Simulation summary

InScLa2O6 (P21/c, No. 14)
functional: r2SCAN meta-GGA
minimum Sc–O interatomic distance: 2.09 Å
minimum In–O interatomic distance: 2.16 Å
minimum La–O interatomic distance: 2.38 Å

CdMgS2 (Pmn21), +2.4% uniaxial strain along [001], other dimensions held
functional: DFT (PBEsol)
lowest optical-branch frequency at the BZ center (negative for an imaginary mode): 50.68 cm^-1
mean electronic dielectric constant ε_∞: 5.069
mean long-wavelength refractive index: 2.252

Li2RbSb (Pmmn, No. 59)
functional: r²SCAN+rVV10
ρ_calc: 3.16 g/cc
ΔE vs. competing phases: -21 meV per atom
cohesive energy E_c: 2.40 eV per atom

rocksalt SrS (Fm-3m, No. 225), F_S, in the growth that favours it most
functional: r²SCAN+rVV10 with HSE06 band edges
defect formation energy at the valence band maximum (q = +1): -2.14 eV
defect formation energy at the valence band maximum (q = 0): 1.25 eV